## Pd2Pt9Cu [P4/mmm, tetragonal]
r2SCAN meta-GGA results
volume: 15 Å³ per atom

## Zr2(PO4)2(SO4) [Cc, monoclinic]
r2SCAN meta-GGA results
remark: signs depend on the cell's orientation
piezoelectric stress coefficient (e11): 0.12 C/m²
piezoelectric stress coefficient (e12): 0.06 C/m²
piezoelectric stress coefficient (e13): 0.04 C/m²
piezoelectric stress coefficient (e15): -0.03 C/m²
piezoelectric stress coefficient (e24): 0.07 C/m²
piezoelectric stress coefficient (e26): 0.02 C/m²

## ZnSe [R3m, rhombohedral]
HSE06 hybrid DFT results
calculated least direct gap: 2.45 eV
calculated band gap with spin-orbit coupling: 2.31 eV
calculated least direct gap with spin-orbit coupling: 2.31 eV
experimental value: ZnSe (F-43m): band gap 2.82 eV; ZnSe (cubic, F-43m): band gap 2.67 eV (300 K)

## NaU2Se6 [Immm]
r²SCAN+rVV10 results
net moment: 0.0 μB per atom

## Sc4NiB14 [P4/mnc, tetragonal]
r2SCAN meta-GGA results
interband ε2 (0.5 eV): 78
interband ε2 (0.75 eV): 36
interband ε2 (1 eV): 22
interband ε2 (1.25 eV): 17
interband ε2 (1.5 eV): 17
interband ε2 (2 eV): 15

## Bi9Sb [Cm]
r²SCAN+rVV10 results
mean Bader charge (Bi): 0.02 e
mean Bader charge (Sb): -0.18 e

## Au on ZnTe(110)
r²SCAN with HSE06 band edges results
remark: this method failed a lab check: a barrier's change between two contacts on one III–V crystal; this method failed a lab check: a barrier's change between two nitrides or other such compounds on Si or Ge
electron barrier: 1.20 eV
hole barrier: 0.76 eV
experimental value: Au on ZnTe: Schottky barrier for holes 0.65 eV

## Tl2CeScSe4 [P2/m]
r²SCAN+rVV10 results
electron density of states mass: 1.4 m_e
effective density of conduction states at 300 K: 4e+19 per cm³
distance to the next conduction band of its spin: 0.03 eV
distance to the conduction bottom of the other spin: 0.06 eV
hole mass: 44 m_e
hole density of states mass: 12 m_e

## InAl2GaAsBi3 [Pm, monoclinic]
DFT (PBEsol) results
energy of formation: 0.0 eV per atom

## ZrNiRhAu [Pmmm]
r2SCAN meta-GGA results
states at the Fermi level: 0.15 per eV per atom

## Li3LaAs2 [P-3m1, trigonal]
r2SCAN meta-GGA results
static permittivity: 27

## Sr3SiO5 [P4/ncc, tetragonal], Sr(3d5/2) photoemission peak
HSE06 hybrid DFT results
binding energy from the valence band top: 130.09 eV

## Li5Mn2CrO8 [C2/m, monoclinic]
r²SCAN+U results
energy above hull: 49 meV/atom
density: 4.04 g/cm³

## Co2O(PO4) [C2/c, monoclinic], T/K = 600
r²SCAN+U results
lattice thermal conductivity: 3.4 W/(m K)
isotopically pure lattice thermal conductivity: 3.4 W/(m K)
lattice thermal conductivity in 100 nm grains: 2.9 W/(m K)
lattice thermal diffusivity: 1.0 mm²/s
isochoric heat capacity: 3.39 MJ/(m³ K)
heat capacity weighted anharmonic linewidth percent of frequency: 4.4

## Ti2VTe6 [C2/m, monoclinic]
r²SCAN+rVV10 results
states at Fermi level with spin-orbit coupling: 0.32 per eV per atom

## Cm4VO4Se4 [C2/m, monoclinic]
r2SCAN meta-GGA results
energy of formation: -2.7 eV per atom

## LaIr2B2N [I4/mmm, tetragonal]
r2SCAN meta-GGA results
shear modulus: 101 GPa
Young's modulus: 265 GPa
Poisson ratio: 0.32
density: 12.1 g/cm³
hydrostatic bulk modulus: 240 GPa
universal anisotropy index: 0.36

## Fr4KF5 [I4/m]
r2SCAN meta-GGA results
energy of formation: -2.8 eV per atom

## TiAlN2(001) [rock salt (100)] grown on LaBr3(10-11)
r²SCAN+rVV10 results
remark: this method failed a lab check: work of separation
work of separation: 0.58 J/m²

## Y3Pd2Al9 [Immm, orthorhombic]
r2SCAN meta-GGA results
mean interband ε2 from 800 to 2500 nm: 36

## CuAg2Zn [P4mm, tetragonal]
r2SCAN meta-GGA results
quadrupole coupling size (Zn): 0.728 MHz
highest NQR line (Zn): 0.218 MHz

## RbNa2SbO4 [I-42m, tetragonal]
r²SCAN+D3(BJ) results
lowest optical phonon at the zone centre (negative if imaginary): 110.5 cm⁻¹
mean electronic relative permittivity: 2.734
long-wavelength refractive index (mean over directions): 1.654
birefringence (extraordinary less ordinary index): 0.017

## Ruddlesden-Popper NaYTiO4 [Pbcm, orthorhombic], electron carriers
HSE06 with spin–orbit coupling results
highest power factor over relaxation time (300 K): 9.3 ×10¹⁰ W/(m K² s)
highest power factor over relaxation time (600 K): 18 ×10¹⁰ W/(m K² s)
highest power factor over relaxation time (900 K): 26 ×10¹⁰ W/(m K² s)

## CrAl3 [C2/m, monoclinic]
r2SCAN meta-GGA results
nearest neighbours (Cr–Al): 2.67 Å
nearest neighbours (Al–Al): 2.69 Å